Calculated properties

When Si2GeC (P-4m2) is calculated with PET-OMat-S (machine-learned potential), the volume of the conventional unit cell (Z = 1) is 61.38 Å³ and the volume per atom is 15.35 Å³.
We ran PET-MAD-S 1.6 (machine-learned potential) on rhombohedral GeTe and found that its volume of the conventional unit cell (hexagonal axes) is 167.1 Å³ and its number of atoms in the cell is 6.
We ran PET-MAD-S 1.6 (machine-learned potential) on HfZrSiO6 (P2) and found that its volume of the conventional unit cell (Z = 1) is 185.7 Å³ and its volume per atom is 20.63 Å³.
We ran PBEsol on α-ThSi2-type LaGe2 and found that its volume of the conventional unit cell is 279.2 Å³, its number of formula units Z is 4 and its volume per atom is 23.27 Å³.
When Si2GeSn (R3m) is calculated with PET-OMat-S (machine-learned potential), the volume of the conventional unit cell (hexagonal axes) is 296.8 Å³, the number of atoms in the cell is 12 and the volume per atom is 24.73 Å³.
We ran r2SCAN+U on sodium bismuth manganese oxide (NaBiMn2O6) (R3) and found that its volume of the conventional unit cell (hexagonal axes) is 321.0 Å³ and its number of atoms in the cell is 30.
When LiAsO3 (R3c) is calculated with r2SCANh, the volume of the conventional unit cell (hexagonal axes, Z = 6) is 251.4 Å³.
When Tl2TeCl2Br4 (I4/m) is calculated with r2SCAN, the volume of the conventional unit cell is 583.9 Å³, the number of formula units Z is 2 and the volume per atom is 32.44 Å³.